Computed values

Ag8In3 (C2/m, monoclinic); PET-OMAD-S (machine-learned potential); volume of the unit cell (Z = 2): 394.2 Å³
VSb2O4 (P4_2/mbc, tetragonal); r2SCAN; volume of the conventional unit cell: 411.3 Å³; number of atoms in the cell: 28
Sc3Au2Zn (P4/mmm); MACE-MPA-0 (machine-learned potential); cell volume V (Z = 1): 116.4 Å³
RhAsS (Pmn2_1, orthorhombic); r2SCAN; unit-cell volume: 101.0 Å³; number of formula units Z: 2
RbNiFeF6 (Imma); r2SCAN; unit cell volume (Z = 4): 542.2 Å³; volume per atom: 15.06 Å³
CaCu5-type LaCo5 (P6/mmm); PBEsol; unit cell volume (Z = 1): 82.50 Å³
ZnGa3N4 (P-43m); r2SCAN; volume of the conventional unit cell (8 atoms): 91.83 Å³
AuAg3Sn4 (P2/m, monoclinic); vdW-DF2; unit cell volume: 223.7 Å³; number of formula units Z: 1
Sc2Pt3Pd3 (Pmmm); TM; unit-cell volume (8 atoms): 124.4 Å³
W2S5 (C2/c, monoclinic); r2SCAN+rVV10; volume of the conventional unit cell (Z = 4): 528.6 Å³
In3GaAl6As6Sb4 (C2); PBEsol; volume of the unit cell: 1077 Å³; number of formula units Z: 2
InGa4BN6 (Cm, monoclinic); GFN1-xTB (tight binding); unit-cell volume (24 atoms): 292.8 Å³; volume per atom: 12.20 Å³